Simulation summary

When InAlN2 (Pna21, No. 33) is calculated with GGA-PBE, the volume of the conventional unit cell is 210.9 Å³ and the number of formula units Z is 4.

We ran GGA-PBEsol on K3Li3P2 (R-3m, No. 166) and found that its volume of the conventional unit cell (hexagonal axes) is 622.4 Å³ and its number of formula units Z is 3.

We ran rev-vdW-DF2 on K3GdF6 (P21/c) and found that its volume of the conventional unit cell is 380.0 Å³ and its number of formula units Z is 2.

We ran SevenNet-l3i5+D3(BJ) (machine-learned potential) on marcasite-type FeSe2 (Pnnm, No. 58) and found that its volume of the conventional unit cell (Z = 2) is 96.74 Å³ and its volume per atom is 16.12 Å³.